| crystal | space group | functional | unit-cell volume [Å³] | number of formula units Z | volume per atom [Å³] |
|---|---|---|---|---|---|
| Ge3 N2 O3 | Cmc2_1, No. 36 | r²SCAN | 345.2 | 4 | 10.79 |